Q: What does PBEsol give for Cs<sub>2</sub>HgTe [No. 225]?
A: The cell volume V is 681.9 Å³ and the number of atoms in the cell is 16.

Q: What does PBEsol give for Gd2S3-type Y2O3 [Pnma]?
A: The volume of the conventional unit cell (20 atoms) is 250.6 Å³ and the volume per atom is 12.53 Å³.

Q: What does PBEsol give for Ti<sub>2</sub>WAl [No. 225]?
A: The volume of the unit cell is 249.4 Å³, the number of formula units Z is 4 and the volume per atom is 15.59 Å³.

Q: What does r²SCAN+rVV10 give for KPOF<sub>5</sub> [No. 2]?
A: The unit-cell volume is 205.8 Å³ and the number of formula units Z is 2.